Computed values

[r2SCAN+U] Na2LaPuO6 in P21/c: formation enthalpy = -2.62 eV/atom
[PET-OMat-S (machine-learned potential)] CaCu5-type SrPt5: formation enthalpy = -0.55 eV/atom
[r2SCAN meta-GGA] Ba6Mg23 in Fm-3m: formation enthalpy = -0.08 eV/atom
[r2SCAN meta-GGA] orthorhombic Sr3Ni6Si2P4 in Immm: formation enthalpy = -0.79 eV/atom
[GGA-PBEsol] Mg2Hg4Se5Te in P3m1: formation enthalpy = -0.50 eV/atom
[r2SCAN meta-GGA] tetragonal Sc3S4 in I4/mmm: formation enthalpy = -2.17 eV/atom
[GGA-PBEsol] Sr2TaNbF14 in Pm: formation enthalpy = -3.50 eV/atom
[r2SCAN meta-GGA] tetragonal Fe7Ge in P4/mmm: formation enthalpy = 0.02 eV/atom
[r2SCAN meta-GGA] trigonal CsNiCuH6 in P312: formation enthalpy = -0.10 eV/atom
[r2SCAN meta-GGA] tetragonal RaFe2P2 in I4/mmm: formation enthalpy = -0.74 eV/atom
[GGA-PBEsol] Sr3RuFe2S9 in P-3m1: formation enthalpy = -0.83 eV/atom
[r2SCAN meta-GGA] rhombohedral La2ZnSnO6 in R-3: formation enthalpy = -2.76 eV/atom
[r2SCAN+rVV10] monoclinic C6H16N2O6P2Pb in C2/c: formation enthalpy = -0.69 eV/atom
[DFT-LDA] rhombohedral PtNi2Si4 in R-3m: formation enthalpy = -0.56 eV/atom
[r2SCAN meta-GGA] cubic Pd2ZrGa in Fm-3m: formation enthalpy = -0.75 eV/atom
[B3LYP] orthorhombic YNiC2 in Amm2: formation enthalpy = -0.41 eV/atom
[r2SCAN meta-GGA] orthorhombic Y3Co3Zn in Cmcm: formation enthalpy = -0.17 eV/atom
[r2SCAN meta-GGA] monoclinic Au8Ba2Bi3P in Pm (remark: doubtful: it includes the strain energy of another functional's geometry): formation enthalpy = -0.28 eV/atom
[r2SCAN meta-GGA] rhombohedral Ru3IrSi4 in R3: formation enthalpy = -0.63 eV/atom
[r2SCAN meta-GGA] KGdBeF6 in P21/m: formation enthalpy = -3.85 eV/atom
[PET-MAD-S 1.6 (machine-learned potential)] cubic TiOs2Sn in Fm-3m: formation enthalpy = -0.34 eV/atom
[r2SCAN+rVV10] monoclinic PtMoSe3Te in Pm: formation enthalpy = -0.16 eV/atom
[r2SCAN+rVV10] triclinic Na(O2)F2 in P-1: formation enthalpy = -1.22 eV/atom
[r2SCAN meta-GGA] hexagonal PbTaSe2 in P-6m2: formation enthalpy = -0.69 eV/atom
[r2SCAN meta-GGA] monoclinic Co2VSe4 in Cm: formation enthalpy = -0.52 eV/atom
[SevenNet-0 (machine-learned potential)] Zr2Pt2GeSi in R3m: formation enthalpy = -0.96 eV/atom
[r2SCAN meta-GGA] orthorhombic Mg6InGa6 in Immm: formation enthalpy = -0.06 eV/atom
[RPA@r2SCAN] monoclinic PbSnS2 in P21/m: formation enthalpy = -0.64 eV/atom
[r2SCAN+D3(BJ)] Zr2TaSe5Te in Cm: formation enthalpy = -1.24 eV/atom
[AM05] tetragonal Cd2ZnSe2Te in I-4m2: formation enthalpy = -0.44 eV/atom
[r2SCAN+rVV10] SrIrCoB2 in I-4m2: formation enthalpy = -0.46 eV/atom
[DFT-LDA] hexagonal YNi3Si2 in P6/mmm: formation enthalpy = -0.79 eV/atom